Mn3In2F8 (C2/m) was studied in DFT-HSE06, where its theoretical smallest direct gap equals 3.91 eV.